Within DFT-r2SCAN, tetragonal Ga2Ag5Mg in No. 139 is found to have a shortest Ag–Ag distance of 2.86 Å, an Ag–Ga nearest-neighbor distance of 2.86 Å and a Mg–Ag nearest-neighbor distance of 2.86 Å.
Yb-123 (Cu3YbBa2O7) was studied in DFT-r2SCAN, where its Cu–O nearest-neighbor distance equals 1.85 Å, its Yb–O nearest-neighbor distance equals 2.36 Å and its Ba–O nearest-neighbor distance equals 2.72 Å.
Within DFT-r2SCAN, trigonal TcCs2F6 in No. 164 is found to have a Tc–F nearest-neighbor distance of 1.95 Å and a Cs–F nearest-neighbor distance of 3.14 Å.
Within DFT-r2SCAN, tetragonal GaMg3Sc4 in No. 123 is found to have a Sc–Ga nearest-neighbor distance of 2.93 Å and a Sc–Mg nearest-neighbor distance of 3.08 Å.
La2Ni4Al3 in Cmce was studied in DFT-r2SCAN, where its Ni–Al nearest-neighbor distance equals 2.46 Å and its La–Ni nearest-neighbor distance equals 2.66 Å.
Within DFT-r2SCAN, triclinic Ru2MnCsO8 in No. 2 is found to have a Ru–O nearest-neighbor distance of 1.73 Å, a Mn–O nearest-neighbor distance of 1.89 Å and a Cs–O nearest-neighbor distance of 3.10 Å.
tetragonal AuMnTi2 in No. 123 was studied in DFT-r2SCAN, where its Ti–Mn nearest-neighbor distance equals 2.73 Å and its Ti–Au nearest-neighbor distance equals 2.85 Å.
orthorhombic PtMn2Zr6 in No. 71 was studied in DFT-r2SCAN, where its shortest Mn–Mn distance equals 2.53 Å, its Zr–Mn nearest-neighbor distance equals 2.59 Å and its Zr–Pt nearest-neighbor distance equals 2.82 Å.
orthorhombic MgAgNa2Br5 in No. 36 was studied in r2SCAN+rVV10, where its Ag–Br nearest-neighbor distance equals 2.59 Å, its Mg–Br nearest-neighbor distance equals 2.64 Å and its Na–Br nearest-neighbor distance equals 2.91 Å.
La5Zn4Ge in P4/mmm was studied in DFT-r2SCAN, where its La–Ge nearest-neighbor distance equals 3.15 Å and its La–Zn nearest-neighbor distance equals 3.23 Å.
Within DFT-r2SCAN, Dy2Rh3Si5 in Ibam is found to have a Rh–Si nearest-neighbor distance of 2.33 Å and a Dy–Si nearest-neighbor distance of 2.96 Å.
Within DFT-r2SCAN, tetragonal AgPt12Mn3 in No. 123 is found to have a Mn–Pt nearest-neighbor distance of 2.75 Å, a shortest Pt–Pt distance of 2.75 Å and a Pt–Ag nearest-neighbor distance of 2.77 Å.
Within r2SCAN+U, trigonal UKRbF6 in No. 163 is found to have a U–F nearest-neighbor distance of 2.19 Å, a K–F nearest-neighbor distance of 2.66 Å and a Rb–F nearest-neighbor distance of 2.83 Å.
monoclinic PaCeK2S4 in No. 10 was studied in r2SCAN+rVV10, where its Pa–S nearest-neighbor distance equals 2.80 Å, its Ce–S nearest-neighbor distance equals 2.87 Å and its K–S nearest-neighbor distance equals 3.15 Å.
Within DFT-r2SCAN, Ce3PdS6 in Cmc21 is found to have a Pd–S nearest-neighbor distance of 2.38 Å and a Ce–S nearest-neighbor distance of 2.73 Å.
FeNi4 in I4/m was studied in DFT-r2SCAN, where its Fe–Ni nearest-neighbor distance equals 2.47 Å and its shortest Ni–Ni distance equals 2.47 Å.